Calculated properties

A Br vacancy defect (VBr) in praseodymium oxybromide in P4/nmm was studied in r2SCAN+rVV10 with HSE06 band edges (remark: 4f levels left out), where its charge-state transition level (+/0) referenced to the VBM equals 4.10 eV, its donor ionization energy (+/0) equals 1.42 eV, its acceptor ionization energy (0/−) equals 4.85 eV and its charge-state transition level (0/−) under the CBM equals 0.67 eV. Hf1 O8 Pb1 Zr2 in I-42m was studied in r²SCAN, where its minimum optical phonon frequency ω_min at the Γ point (imaginary modes negative) equals 41.18 cm^-1, its mean clamped-ion dielectric constant equals 5.407, its static refractive index n(0) averaged over directions equals 2.325 and its Δn (ne − no) equals -0.153. Holes in Ge1 S1 Se1 in P21/c was studied in r2SCAN+SOC, where its Seebeck coefficient S at room temperature and doping concentration 1e+18 cm⁻³ equals 556 μV/K, its Seebeck coefficient S at room temperature and doping concentration 1e+19 cm⁻³ equals 366 μV/K, its Seebeck coefficient S at room temperature and doping concentration 1e+20 cm⁻³ equals 223 μV/K and its Seebeck coefficient S at room temperature and doping concentration 1e+21 cm⁻³ equals 124 μV/K. A (10-11)-oriented surface of Rh3 Sn4 in R-3m (10.5 Å slab) was studied in SG4 (remark: doubtful: it includes the strain energy of another functional's geometry), where its surface energy equals 1.1 J/m^2. Within r²SCAN, Cs1 Ga1 Se2 in C2/c (at 1.5 gigapascals) is found to have a static εr of 7. Within r²SCAN, Co2 Te2 Y7 in Imm2 is found to have a computed bandgap of 0.0 eV. Within HSE06+SOC, holes in Cd2SeS in P-4m2 is found to have a Seebeck coefficient S at T = 600 K and doping concentration 1e+18 cm⁻³ of 625 μV/K, a Seebeck coefficient S at T = 600 K and doping concentration 1e+19 cm⁻³ of 428 μV/K, a Seebeck coefficient S at T = 600 K and doping concentration 1e+20 cm⁻³ of 243 μV/K and a Seebeck coefficient S at T = 600 K and doping concentration 1e+21 cm⁻³ of 108 μV/K. Within r2SCAN+rVV10, Ba2 Ni1 Pd1 in R3m is found to have a site-projected magnetic moment of Ni of 0.31 μB and a site-projected magnetic moment of Pd of 0.07 μB. Within rev-vdW-DF2, Br6 Sn1 Zr1 in C2/m is found to have an average volume per atom of 33 Å3/atom. the rhombohedral NaNO3(0001)/hexagonal MoSe2(0001) interface was studied in r2SCAN+rVV10, where its work of separation (WoS) equals 0.181 J/m^2, its minimum distance across the interface d_min equals 3.11 angstrom and its interfacial dipole shift equals -0.101 eV. Fr2AgCmCl6 in Fm-3m was studied in r2SCAN+rVV10, where its electric field gradient Vzz at Fr equals 0.00 ×10²¹ V/m², its electric field gradient Vzz at Ag equals 0.00 ×10²¹ V/m², its Vzz at the Cm site equals 0.00 ×10²¹ V/m², its electric field gradient Vzz at Cl equals 5.37 ×10²¹ V/m², its EFG asymmetry (Cl) equals 0.00 and its magnitude of the Cl quadrupole coupling constant equals 10.6 MHz. Within r²SCAN, NaInCr2O8·2H2O in C2/m is found to have a distance to the convex hull of 0.0 meV per atom, an atomization energy per atom of 4.29 eV per atom and a volumetric mass density of 3.30 g/cm^3. Ag3 La1 P2 S8 in C2/c was studied in r²SCAN, where its centroid of the Ag-projected phonon DOS equals 69 cm^-1, its centroid of the La-projected phonon DOS equals 105 cm^-1, its centroid of the P-projected phonon DOS equals 400 cm^-1 and its centroid of the S-projected phonon DOS equals 240 cm^-1. Se-As-Ge glass (31 at.% As and 13 at.% Ge, balance Se) was studied in r2SCAN+rVV10 (remark: a learned potential made the glass), where its electronic dielectric constant εel equals 7.55 and its static dielectric constant κ equals 10.5. Cmc21 BaZnF4(010) on Fd-3m MgAl2O4(110) was studied in r2SCAN+rVV10, where its work of separation (WoS) equals 0.98 J/m^2, its minimum distance across the interface d_min equals 1.82 angstrom and its interfacial dipole shift equals -0.83 eV. Within r²SCAN, sodium trihydrogen selenite in P21/c is found to have an elastic tensor component C44 of 22.7 GPa, an elastic tensor component C55 of 14.9 GPa, an elastic tensor component C66 of 14.3 GPa, an elastic tensor component C15 of -2.6 GPa, an elastic tensor component C25 of -4.0 GPa and an elastic tensor component C35 of -2.0 GPa. orthorhombic InGaN2(100) [wurtzite (11-20)] on top of cubic SrTiO3(110) was studied in r2SCAN+rVV10 with HSE06 band edges, where its hole barrier from InGaN2 into SrTiO3 equals 1.71 eV and its electron barrier from SrTiO3 into InGaN2 equals -0.0291 eV. Ge2 In6 Ir1 in P-62m was studied in r²SCAN, where its average volume per atom equals 22 Å3/atom. Within r2SCAN+rVV10, Cl8 Li2 Pa1 Pu1 in P-1 is found to have a computed VBM-to-CBM gap of the insulating spin channel of 5.24 eV. TaRu7 in P-6m2 (at 600 K) was studied in r²SCAN (remark: metallic, and in good metals electrons carry most of the heat; by r2SCAN, their part is 31 W/(m K) at 300 K; the lattice part leaves out scattering by electrons, so may be too high), where its a-axis phonon thermal conductivity κph equals 5.7 W/(m K), its κL,b equals 5.7 W/(m K) and its phonon thermal conductivity parallel to c equals 6.9 W/(m K). Within r²SCAN, Ga2 O9 Sr3 Ta1 in P-3m1 is found to have an average volume per atom of 12 Å3/atom. Within r²SCAN, Cu1 Mg2 Pt1 in Pmmm is found to have an Im ε_inter at ħω = 0.5 eV of 57, an Im ε_inter at ħω = 0.75 eV of 48, an Im ε_inter at ħω = 1 eV of 41, an Im ε_inter at ħω = 1.25 eV of 29, an Im ε_inter at ħω = 1.5 eV of 18 and an Im ε_inter at ħω = 2 eV of 12. Cu2 O2 Sr1 in I41/amd was studied in HSEsol, where its average volume per atom equals 14 Å3/atom. Within HSE06, a Mo interstitial (Mo_{i}) in cubic scandium oxide (remark: further charges may be stable) is found to have a ZPL energy for hole capture by the +2 charge state of 2.91 eV, a Franck-Condon shift dFC for capture of a hole by a center of charge +2 of 0.93 eV, a peak photon energy emitted if hole capture by the +2 charge state is radiative of 1.98 eV and a photoluminescence linewidth at room temperature for recombination of a valence-band hole with the defect in charge state +2 of 0.64 eV. A (010)-oriented surface of Ga1 In1 N5 Sc3 in Imm2 (9.0 Å slab) was studied in r2SCAN+rVV10, where its computed bandgap equals 1.3 eV. Within r²SCAN, a (110)-oriented surface of Z phase (TaCrN) (8.5 Å slab) is found to have a surface energy of 2.4 J/m^2. Within optB88-vdW, potassium disilicate in Cc is found to have an enthalpy of formation of -2.7 eV per atom. Measurements on it find a formation enthalpy of -2508.7 kJ/mol (monoclinic, 298 K). C2 F2 O4 Xe1 in C2/m (at 1.5 gigapascals) was studied in r2SCAN+D3(BJ), where its minimum optical phonon frequency ω_min at the Γ point (imaginary modes negative) equals 65.27 cm^-1. C10H26Co3N4O20P4 in P-1 was studied in r2SCAN+U+rVV10, where its average volume per atom equals 9 Å3/atom. Within r²SCAN, Mn1 Nb2 Ni3 in P63/mmc is found to have a net magnetization of 0.4 Bohr magnetons per atom. Within r²SCAN, Be2 Cu1 Ni2 Sc1 in Cmmm is found to have a net magnetization of 0.0 Bohr magnetons per atom. Within r²SCAN, Cu3 F12 Rh1 Tl2 in C2/m is found to have a distance between the nearest copper and fluorine atoms of 1.89 angstrom, a distance between the nearest rhodium and fluorine atoms of 1.93 angstrom and a distance between the nearest thallium and fluorine atoms of 2.87 angstrom.